Computed values

Q: What does r²SCAN+rVV10 give for a-B₂O₃-CaO (molar ratio 46:54) (remark: a learned potential made the glass)?
A: The vibrational entropy S_vib at 300 K is 1.85 k_B per atom and the zero-point energy is 106 meV/atom.

Q: What does r2SCAN meta-GGA give for AuSn:Ga (5 Ga_Sn per 10 Sn sites)?
A: The relative volume change upon formation from the pure elements is 1.79 %, the formation enthalpy ΔHf is -0.183 eV/atom and the energy with respect to the most stable combination of other phases is 0.022 eV/atom.

Q: What does r2SCAN meta-GGA give for CaIn4LaPd2 (#38)?
A: The energy above the convex hull is 0.0 meV/atom, the cohesion energy is 3.72 eV/atom, the total DOS at the Fermi energy is 0.44 per eV per atom, the unrenormalized Sommerfeld coefficient γ0 is 8.40 mJ/(mol K²) and the ρ is 7.58 g/cm^3.

Q: What does r2SCAN meta-GGA give for GaRh4Zn3 (#139)?
A: The energy above the convex hull is 0.0 meV/atom, the cohesion energy is 4.19 eV/atom, the total DOS at the Fermi energy is 0.37 per eV per atom, the unrenormalized Sommerfeld coefficient γ0 is 7.04 mJ/(mol K²) and the ρ is 10.56 g/cm^3.

Task: estimate the PBEsol+DMFT result for C4Nb2Ti3 (#12).
Answer: Sommerfeld constant 7.389 mJ/(mol K²)

Q: What does PBEsol+DMFT give for VIr4Ge3 (I4/mmm)?
A: The Sommerfeld constant is 49.472 mJ/(mol K²).

Q: What does PBEsol+DMFT give for Ni4BiP3Te4 (P3m1)?
A: The Sommerfeld constant is 14.35 mJ/(mol K²).

Task: estimate the PBEsol+DMFT result for Co2GePdSi2 (#123).
Answer: Sommerfeld constant 28.962 mJ/(mol K²)

Task: estimate the r2SCAN meta-GGA result for V4W4Cr (I4/mmm).
Answer: energy above the convex hull 52 meV/atom, cohesion energy 6.03 eV/atom, total DOS at the Fermi energy 0.79 per eV per atom, unrenormalized Sommerfeld coefficient γ0 16.83 mJ/(mol K²), ρ 12.9 g/cm^3 and ΔEf with SOC -0.013 eV/atom

Task: estimate the r2SCAN meta-GGA result for LaAgOTe (P4/nmm).
Answer: S_vib(50 K) 26.4 J/(mol K), S_vib(100 K) 64.8 J/(mol K), S_vib(200 K) 118.8 J/(mol K), S_vib(298 K) 154.8 J/(mol K), S_vib(600 K) 222.0 J/(mol K) and S_vib(1000 K) 272.4 J/(mol K)

Q: What does r2SCAN meta-GGA give for CrGeMn2S6 (#146)?
A: The isochoric molar heat capacity at 50 K is 43 J/(mol K), the isochoric molar heat capacity at 100 K is 127 J/(mol K), the isochoric molar heat capacity at 200 K is 204 J/(mol K), the isochoric molar heat capacity at 298 K is 227 J/(mol K), the isochoric molar heat capacity at 600 K is 244 J/(mol K) and the isochoric molar heat capacity at 1000 K is 247 J/(mol K).

Task: estimate the r2SCAN meta-GGA result for LiS3SbSr (#14).
Answer: S_vib(50 K) 24.6 J/(mol K), S_vib(100 K) 69.0 J/(mol K), S_vib(200 K) 145.2 J/(mol K), S_vib(298 K) 198.6 J/(mol K), S_vib(600 K) 298.8 J/(mol K) and S_vib(1000 K) 374.4 J/(mol K)

Task: estimate the r2SCAN meta-GGA result for FeGaMnW (#216).
Answer: energy above the convex hull 156 meV/atom, cohesion energy 4.65 eV/atom, total DOS at the Fermi energy 0.27 per eV per atom, unrenormalized Sommerfeld coefficient γ0 2.56 mJ/(mol K²), ρ 11.4 g/cm^3 and ΔEf with SOC 0.037 eV/atom

Task: estimate the r2SCAN meta-GGA result for AsFeHf (#129).
Answer: energy above the convex hull 86 meV/atom, cohesion energy 5.31 eV/atom, total DOS at the Fermi energy 0.31 per eV per atom, unrenormalized Sommerfeld coefficient γ0 2.19 mJ/(mol K²), ρ 10.89 g/cm^3 and ΔEf with SOC -0.681 eV/atom

Task: estimate the r2SCAN meta-GGA result for Ba2In2Zn15 (#166).
Answer: energy above the convex hull 116 meV/atom, cohesion energy 1.79 eV/atom, total DOS at the Fermi energy 0.20 per eV per atom, unrenormalized Sommerfeld coefficient γ0 8.7 mJ/(mol K²) and ρ 7.07 g/cm^3

Q: What does r2SCAN meta-GGA give for NPtSr (#131)?
A: The energy above the convex hull is 0.0 meV/atom, the cohesion energy is 4.91 eV/atom, the total DOS at the Fermi energy is 0.29 per eV per atom, the unrenormalized Sommerfeld coefficient γ0 is 2.04 mJ/(mol K²), the ρ is 8.74 g/cm^3 and the ΔEf with SOC is -0.808 eV/atom.

Q: What does PBEsol+DMFT give for Pd3In (Pm-3m)?
A: The Sommerfeld constant is 4.752 mJ/(mol K²).

Q: What does r²SCAN+rVV10 give for BiCs3O3 (#198)?
A: The isochoric molar heat capacity at 50 K is 81.2 J/(mol K), the isochoric molar heat capacity at 100 K is 118.3 J/(mol K), the isochoric molar heat capacity at 200 K is 146.3 J/(mol K), the isochoric molar heat capacity at 298 K is 158.9 J/(mol K), the isochoric molar heat capacity at 600 K is 170.1 J/(mol K) and the isochoric molar heat capacity at 1000 K is 172.9 J/(mol K).

Q: What does r2SCAN meta-GGA give for Sc2Ru3Al2 (C2/m)?
A: The energy above the convex hull is 58 meV/atom, the cohesion energy is 5.49 eV/atom, the total DOS at the Fermi energy is 0.22 per eV per atom, the unrenormalized Sommerfeld coefficient γ0 is 3.57 mJ/(mol K²) and the ρ is 6.80 g/cm^3.

Task: estimate the r2SCAN meta-GGA result for MoNTi (#129).
Answer: energy above the convex hull 116 meV/atom, cohesion energy 6.21 eV/atom, total DOS at the Fermi energy 0.52 per eV per atom, unrenormalized Sommerfeld coefficient γ0 3.72 mJ/(mol K²) and ρ 7.41 g/cm^3

Q: What does r²SCAN+rVV10 give for Br2PdSe6 (#2)?
A: The S_vib(50 K) is 70.2 J/(mol K), the S_vib(100 K) is 161.1 J/(mol K), the S_vib(200 K) is 289.8 J/(mol K), the S_vib(298 K) is 373.5 J/(mol K), the S_vib(600 K) is 526.5 J/(mol K) and the S_vib(1000 K) is 639.9 J/(mol K).

Task: estimate the r2SCAN meta-GGA result for Ni2ScY2 (#12).
Answer: energy above the convex hull 20 meV/atom, cohesion energy 4.64 eV/atom, total DOS at the Fermi energy 0.74 per eV per atom, unrenormalized Sommerfeld coefficient γ0 8.70 mJ/(mol K²) and ρ 5.36 g/cm^3

Q: What does r2SCAN meta-GGA give for Y6MgCo2 (Immm)?
A: The energy above the convex hull is 29 meV/atom, the cohesion energy is 4.04 eV/atom, the total DOS at the Fermi energy is 1.04 per eV per atom, the unrenormalized Sommerfeld coefficient γ0 is 22.14 mJ/(mol K²) and the ρ is 4.79 g/cm^3.

Q: What does r2SCAN meta-GGA give for ScZr4Rh (C2/m)?
A: The energy above the convex hull is 94 meV/atom, the cohesion energy is 5.64 eV/atom, the total DOS at the Fermi energy is 0.73 per eV per atom, the unrenormalized Sommerfeld coefficient γ0 is 10.26 mJ/(mol K²) and the ρ is 6.70 g/cm^3.